{"formula": "NaLi5Cu4Be5Sn4SiS20", "sg": "I-4", "case": "Ni at the Cu position", "xc": "the study of a defect (r2SCAN, against HSE06's band edges)", "energy of formation of the defect with the Fermi energy at the gap centre, in the growth limit that favours it [eV]": 0.83}
{"formula": "BaBr2(001)/BaSnO3(100) interface", "xc": "r2SCAN+rVV10 with HSE06 band edges", "VBO (BaBr2 − BaSnO3) [eV]": 0.403, "CBO (BaBr2 − BaSnO3) [eV]": 3.01}